Simulation summary

Ba2CaO6Se in Fm-3m was studied in r²SCAN, where its conventional cell volume (Z = 4) equals 552.0 Å³.
P2Se3 in P21/c was studied in PBE+D3(BJ), where its unit-cell volume equals 466.7 Å³, its number of atoms in the cell equals 20 and its volume per atom equals 23.33 Å³.
Within LDA, triclinic CuO4W in P-1 (remark: doubtful) is found to have a conventional cell volume of 123.5 Å³ and a number of formula units Z of 2.
Ca3S5Se3Zn5 in P3m1 was studied in GGA-PBEsol, where its unit cell volume (16 atoms) equals 386.1 Å³ and its volume per atom equals 24.13 Å³.